Formula & Space group & Functional & r.m.s. amplitude of vibration of strontium parallel to the a axis at 298 K [angstrom] & rms displacement u$_{rms}$ of Sr along [010] at T = 298 K [angstrom] & Sr c-axis RMS displacement at 298 K [angstrom] & r.m.s. amplitude of vibration of selenium parallel to the a axis at 298 K [angstrom] & rms displacement u$_{rms}$ of Se along [010] at T = 298 K [angstrom] & Se c-axis RMS displacement at 298 K [angstrom] \\
\hline
monoclinic Sr$_4$SeS$_3$ & #12 & r2SCAN+rVV10 & 0.091 & 0.090 & 0.092 & 0.091 & 0.091 & 0.090 \\